Calculated properties

According to r2SCAN+U, YBi3Cr4O12 in Pm has a barrier height for polarisation switching, upper bound of 83.7 meV atom⁻¹, an upper limit on the depth of the polar energy well of 83.7 meV atom⁻¹, an upper bound on the theoretical polarization switching field of 247 MV/cm and an E_nonpolar − E_polar of 83.7 meV atom⁻¹.